- ordered In0.2Ga0.6Al0.2Sb [R3m]: GAM elastic modulus C44 22.71 GPa, ν_H 0.227, empirically predicted hardness H_V 3.785 GPa, longitudinal wave velocity of the polycrystalline aggregate 3.819 km/s, v_t (polycrystal) 2.270 km/s, elastic Debye temperature θ_D 233.9 K
- Rb3PbCr2Cl9 [C2]: r2SCAN+U+rVV10 effective valence band density of states (300 K) 2.5e+19 cm⁻³, energy separation to the next valence band of the same spin 0.39 eV, ΔE to VB top of opposite spin 2.09 eV
- C16H28N6O16U2 [P-1]: r2SCAN+rVV10 shifted to the HSE06 gap RI (long-wavelength limit) 1.71, high-frequency dielectric constant ε_∞ 2.92, refractive index at a wavelength of 589 nm 1.74, optical birefringence (λ → ∞) 0.083, 589 nm birefringence 0.106, constringence 26
- In2(SO4)3·5H2O [P-1]: r2SCAN+rVV10 G-modulus 17.9 GPa, E-modulus 45.4 GPa, negative ratio of transverse to axial strain 0.27, crystal density 3.00 g/cc, bulk modulus under hydrostatic loading 32.6 GPa, universal anisotropy index A^U 0.48
- La2PtIn [Cmcm]: r2SCAN spectral reflectance R(λ) at 450 nm 40 %, spectral reflectance R(λ) at 550 nm 52 %, spectral reflectance R(λ) at 633 nm 55 %, spectral reflectance R(λ) at 650 nm 56 %
- La3Cu4Au2 [C2/m]: r2SCAN mean Bader atomic volume of lanthanum 22.3 Å^3, mean Bader atomic volume of copper 18.9 Å^3, mean Bader atomic volume of gold 27.4 Å^3
- a-H5Si95 (ρ = 2.243 g/cm³): r2SCAN+rVV10 (remark: a learned potential made the glass) harmonic phonon specific heat at 500 K 0.846 J g⁻¹ K⁻¹, harmonic phonon specific heat at 600 K 0.869 J g⁻¹ K⁻¹
- La3RhPd2Sn3 [P-62m]: HSE06 computed band gap E_g 0.00 eV
- K2PbGeBr6 [R3], P = 6 GPa: r2SCAN minimum optical phonon frequency ω_min at the Γ point (imaginary modes negative) 34.74 cm^-1
- BaInGe [C2/m]: HSE03 computed band gap E_g 0.00 eV
- ordered In0.75Al0.25P [P-43m]: r2SCAN average linear thermal expansivity at T = 300 K 4.6 ppm/K, mean coefficient of linear thermal expansion from 300 to 1000 K 5.4 ppm/K, full-QHA average linear expansion coefficient α at 300 K 4.7 ppm/K, average Gruneisen parameter at 300 K 0.67, thermal pressure slope α_V·K_T at 300 K 1.0 MPa/K, volumetric expansion from zero-point vibrations relative to the static lattice 0.42 % of volume
- BeZnHgTe3 [Cc]: PBEsol heat of formation -0.28 eV/atom
- Sc2Ir5Sb [Pbam]: r2SCAN free-carrier plasma energy without interband screening 2.18 eV, lowest bare plasma energy over all polarisations 1.98 eV, lowest volume plasmon energy E_p 13.50 eV, fraction of incident sunlight absorbed by an opaque specimen 43 %, visible transmittance T_vis at a film thickness of 10 nm 12 %, width of the photon-energy range with hyperbolic dispersion 0.00 eV
- Pb3Mn5V2O16 [P-3m1]: r2SCAN+U 6s orbital population per Pb atom (occupied states) 1.9, band center ε_6s − E_VBM of occupied Pb states -6.59 eV, 6p orbital population per Pb atom (occupied states) 0.8, band center ε_6p − E_VBM of occupied Pb states -4.42 eV, 3d orbital population per Mn atom (occupied states) 4.9, band center ε_3d − E_VBM of occupied Mn states -4.09 eV
- Cu2HgSnSe4 [Pmn2_1]: r2SCAN+SOC (remark: The undoped crystal's own electrons and holes change the coefficient by 10 μV/K or more up to 10¹⁹ per cm³ at 300 K, up to 10²⁰ at 600 K and up to 10²⁰ at 900 K, and the second set's often at heavier doping and lower temperature too. Those values, of which some even have their sign reversed, hang on the gap, and on giving electrons and holes the same relaxation time. r2SCAN can close a real gap) intrinsic σ/τ at 300 K 0.79 ×10¹⁸ per Ω m s, intrinsic σ/τ at 600 K 2.1 ×10¹⁸ per Ω m s, intrinsic σ/τ at 900 K 3.8 ×10¹⁸ per Ω m s
- MnCoB2 [Pmc2_1]: r2SCAN mean Bader charge on manganese atoms 0.78 e, mean Bader charge on cobalt atoms 0.22 e, mean Bader charge on boron atoms -0.50 e